Simulation summary

formula & space group & case & theory & remark & result \\
\hline
SrCuO2 & Cmcm & Se substituting for Cu, 1 in 8 & DFT-PBEsol & - & electronic density of states near the Fermi level (within about 0.4 eV) 0.192 states/eV per atom \\
AlSbO4 & I41md & at 600 K & DFT-r2SCAN & - & cutoff frequency for 50% of the phonon heat transport in 100 nm grains 130 1/cm; cutoff frequency for 90% of the phonon heat transport in 100 nm grains 335 1/cm \\
YVSe4 & P-1 & - & r2SCAN+rVV10 shifted to the HSE06 gap & - & refractive index n (λ → ∞) 2.81; high-frequency relative permittivity 7.89; RI at 589 nm 3.51; Δn(λ → ∞) 0.288; birefringence Δn at 589 nm 0.727; direct absorption onset at α = 1 μm⁻¹ 1.95 eV \\
monolayer MoSi2N4 on Cu(111) & - & - & r2SCAN+rVV10 & - & work of adhesion W$_{adh}$ for rigid separation 0.429 J m⁻²; interlayer spacing at the contact 3.18 Å; contact work function 4.958 eV; vacuum level shift on adding the 2D layer -0.847 eV \\
Ti4InC2S & P-6m2 & - & DFT-r2SCAN & - & closest Ti–C contact distance 2.12 Å; closest Ti–S contact distance 2.50 Å; closest Ti–In contact distance 3.02 Å \\
Nd$_{2}$Cu(SO$_{4}$)$_{2}$(TeO$_{3}$)$_{2}$ & P$\bar{1}$ & 600 K & DFT-r2SCAN & - & median group velocity of heat-carrying phonons 2.3 km/s \\
Co$_{2}$B(100) & Pnma & terminated by a half-occupied layer of Co, with Co beneath & DFT-r2SCAN & - & work function Φ 4.42 eV \\
Cu3(SeO3)2Cl2 & C2/m & - & r2SCAN+rVV10 & - & ΔE$_{hull}$ 1 meV/atom; energy of cohesion 3.71 eV/atom; mass per unit volume 4.39 g/cc \\
double perovskite Sr$_{2}$LaBiO$_{6}$ & - & electrons as charge carriers & HSE06 with spin–orbit coupling & - & Seebeck coefficient at 300 K and a carrier concentration of 1e+18 cm⁻³ -428 μV K⁻¹; Seebeck coefficient at 300 K and a carrier concentration of 1e+19 cm⁻³ -236 μV K⁻¹; Seebeck coefficient at 300 K and a carrier concentration of 1e+20 cm⁻³ -101 μV K⁻¹; Seebeck coefficient at 300 K and a carrier concentration of 1e+21 cm⁻³ -43 μV K⁻¹ \\
CuAsF5 & C2/c & - & r2SCAN+rVV10 and HSE06 & - & static k value 8.5 \\
HfSn3O8 & Pmmm & - & DFT-r2SCAN & - & calculated E$_{g}$ 2.36 eV \\
I4/mcm Mo2B(101) on Pmc21 AlGaN2(100) [wurtzite (11-20)] & - & - & r2SCAN+rVV10 & this method failed a lab check: work of separation & work per unit area to separate the interface into two free surfaces 2.77 J m⁻² \\
Sr$_{2}$Sb$_{2}$O$_{2}$S$_{3}$ & C2/m & - & DFT-r2SCAN & - & C46 -0.8 GPa \\
VNiRh$_{2}$ & P4/mmm & - & DFT-r2SCAN & - & volume-normalized absorption cross section of a small nanosphere in water (400–700 nm) 6.7 μm²/μm³; volume-normalized absorption cross section of a small nanosphere in water (700–1350 nm) 1.9 μm²/μm³ \\
InTi$_{2}$I$_{6}$ & C2 & - & r2SCAN+U+rVV10 & - & valence-band hole effective mass at an angle of 21° to c 5.8 m_e; effective mass of holes in the b direction 6.1 m_e; m$_{h}$* (21° from a*) 16 m_e \\
K$_{2}$Te & P4/nmm & - & mTASK & - & calculated min. direct gap 5.924 eV \\
Cd$_{2}$Zn$_{4}$STe$_{5}$ & Cm & - & DFT-r2SCAN & - & volume 29.0 A^3/atom \\
Mg$_{6}$SeS$_{5}$ & C2/m & point defect Cl$_{S}$, at (0, 0.33, 0), Wyckoff 4g, synthesis conditions most conducive to this defect & r2SCAN with HSE06 band edges & - & energy of formation for net charge +1 with the electron chemical potential at the VBM -2.35 eV; energy of formation for net charge 0 with the electron chemical potential at the VBM 1.17 eV \\
CaCrO$_{2}$I & C2/m & - & r2SCAN+U & - & conduction-band effective mass along b 0.68 m_e; conduction-band effective mass at 5° from [101] 13 m_e \\
AlAs & P42/mnm & (100) surface & r2SCAN+rVV10 & - & surface energy 0.69 J m⁻² \\
Hf$_{2}$N & I4$_{1}$/amd & - & DFT-r2SCAN & - & modulus of elasticity in shear 98.7 GPa; Young's modulus (Y) 253 GPa; ν 0.28; mass per unit volume 13.2 g/cc; modulus of hydrostatic compression 189 GPa; A$_{U}$ 0.15 \\
chalcopyrite ZnSnP$_{2}$ & I$\bar{4}$2d & - & DFT-HSE06 & - & m$_{e}$* 0.11 m_e \\
CaNb2O3(PO4)2 & C2/c & at 600 K & DFT-r2SCAN & - & cutoff frequency for 50% of the phonon heat transport in 100 nm grains 90 1/cm; cutoff frequency for 90% of the phonon heat transport in 100 nm grains 725 1/cm \\
LaNCl3 & P-1 & - & r2SCAN+rVV10 & - & mean Bader charge on lanthanum atoms 2.12 e; mean Bader charge on nitrogen atoms -0.01 e; mean Bader charge on chlorine atoms -0.70 e \\